Simulation summary

Task: estimate the r2SCAN result for Eu1 N2 O2 Si2 [P1, No. 1].
Answer: energy above the convex hull 0.0 meV/atom, cohesive energy (E_coh) 6.11 eV atom⁻¹ and theoretical density 4.94 g/cm3

Task: estimate the r2SCAN result for Sr3CuSb2O9 [C2/m].
Answer: energy above the convex hull 53 meV/atom, cohesive energy (E_coh) 4.84 eV atom⁻¹, theoretical density 6.18 g/cm3 and ΔHf (incl. SOC) -2.171 eV atom⁻¹